{"formula": "SrCa2AsN", "sg": "P4/mmm, No. 123", "xc": "r2SCAN shifted to the HSE06 gap", "refractive index at 589 nm (across c)": 3.05, "refractive index at 589 nm (along c)": 3.11}
{"formula": "Na2LiAlSb2", "sg": "Ibam", "xc": "r2SCAN+rVV10 shifted to the HSE06 gap", "refractive index at 589 nm (along a)": 3.67, "refractive index at 589 nm (along b)": 3.40, "refractive index at 589 nm (along c)": 3.81}
{"formula": "beta-quartz-type FePO4", "xc": "r2SCAN+U shifted to the HSE06 gap", "refractive index at 589 nm (across c)": 1.68, "refractive index at 589 nm (along c)": 1.70, "observed": "FePO4 (heterosite, Pnma): refractive index 1.91 (at 589 nm, greatest principal value, natural mineral, may contain Mn), refractive index 1.86 (at 589 nm, least principal value, natural mineral, may contain Mn)"}
{"formula": "RbBeInBr4", "sg": "P21/m", "xc": "r2SCAN+rVV10 shifted to the HSE06 gap", "refractive index at 589 nm (perpendicular to the bc plane)": 1.95, "refractive index at 589 nm (along b)": 1.98, "refractive index at 589 nm (along c)": 1.99}
{"formula": "C13H15N2O5PS", "sg": "P-1, No. 2", "xc": "r2SCAN+rVV10 shifted to the HSE06 gap", "refractive index at 589 nm (at 25° from a)": 1.60, "refractive index at 589 nm (at 39° from c)": 1.86, "refractive index at 589 nm (at 30° from b)": 1.93}
{"formula": "LiAcPuO6", "sg": "P312, No. 149", "xc": "r2SCAN shifted to the HSE06 gap", "refractive index at 589 nm (across c)": 2.39, "refractive index at 589 nm (along c)": 2.52}
{"formula": "LiAgMnCl4", "sg": "Imma, No. 74", "xc": "r2SCAN+U shifted to the HSE06 gap", "refractive index at 589 nm (along a)": 1.81, "refractive index at 589 nm (along b)": 1.83, "refractive index at 589 nm (along c)": 1.83}
{"formula": "AuInSnSe3", "sg": "Cmcm, No. 63", "xc": "r2SCAN+rVV10 shifted to the HSE06 gap", "refractive index at 589 nm (along a)": 4.41, "refractive index at 589 nm (along b)": 4.79, "refractive index at 589 nm (along c)": 4.98}